Calculated properties

According to GGA-PBEsol, TiRhIrAl in P4mm has a unit-cell volume of 56.08 Å³ and a number of atoms in the cell of 4.

According to HSEsol, Cd16Zn7SnSe16S8 in Pm has a unit-cell volume of 1210 Å³, a number of atoms in the cell of 48 and a volume per atom of 25.21 Å³.

According to HSE, Rb2CaSe2O8 in R-3m has a conventional cell volume (hexagonal axes, Z = 3) of 623.5 Å³ and a volume per atom of 15.99 Å³.

According to r²SCAN, BaIr2Ga5 in Immm has a cell volume V (Z = 2) of 328.8 Å³.

According to GGA-PBEsol, Zr2VIn3 in R-3m has a conventional cell volume (hexagonal axes) of 363.4 Å³, a number of formula units Z of 3 and a volume per atom of 20.19 Å³.

According to GGA-PBEsol, L12 Pd3Sn has a cell volume of 64.68 Å³ and a number of atoms in the cell of 4.

According to GGA-PBE, Zn2SnSiN4 in Pc has a unit cell volume of 194.9 Å³ and a number of formula units Z of 2.

According to BLYP+D3(BJ), AlGaSeS in Pm has a unit cell volume of 182.6 Å³ and a number of formula units Z of 2.

According to r²SCAN, Y6As4PBi in C2/m has a cell volume of 611.3 Å³, a number of formula units Z of 2 and a volume per atom of 25.47 Å³.

According to PET-OMAD-S (machine-learned potential), ordered Si0.5Sn0.5 in P-4m2 has a unit cell volume (8 atoms) of 213.4 Å³.

At the r²SCAN level, UGa2 in P6/mmm (remark: doubtful: the cell's symmetry or starting geometry may have kept it from a lower structure) shows a conventional cell volume (3 atoms) of 56.97 Å³.

According to GGA-PBEsol, zinc metasilicate (ZnSiO3) in C2/m has a cell volume of 185.2 Å³ and a number of atoms in the cell of 20.

At the GGA-PBE level, TiO2 in P3121 shows a conventional cell volume (9 atoms) of 181.6 Å³.

At the r²SCAN level, Cs3K(O2)2 in Pm shows a unit-cell volume of 203.7 Å³ and a number of formula units Z of 1.

At the HSE level, calcium monotelluride (CaTe) in Pm-3m shows a volume of the conventional unit cell (Z = 1) of 60.03 Å³.

According to HSE, HgMg4Se2Te3 in R3m has a volume of the unit cell (hexagonal axes) of 931.2 Å³ and a number of formula units Z of 3.

At the AM05 level, TiCoGe2 in Pmn2_1 shows a cell volume (Z = 2) of 111.2 Å³.

At the PBE+U level, Mn2Ni2Ta2O9 in P-3c1 shows a unit cell volume of 343.5 Å³ and a number of formula units Z of 2.

According to optPBE-vdW, In2Ga3N2As3 in Imm2 has a unit cell volume of 411.0 Å³ and a number of formula units Z of 2.

At the r2SCAN+rVV10 level, CdBr3Cl2 in P-1 shows a unit-cell volume (Z = 2) of 355.7 Å³ and a volume per atom of 29.64 Å³.

According to EAM (force field), PdNi2 in Immm has a cell volume V (Z = 2) of 74.47 Å³.

At the r2SCAN+rVV10 level, Cu2TaPdTe4 in P-42m shows a unit-cell volume of 208.6 Å³ and a number of atoms in the cell of 8.

At the GGA-PBEsol level, TaTi3Bi2P2 in P3m1 shows a cell volume V (Z = 1) of 147.4 Å³.

According to r²SCAN, YAg2Zn9 in R-3m has a unit cell volume (hexagonal axes) of 567.4 Å³ and a number of formula units Z of 3.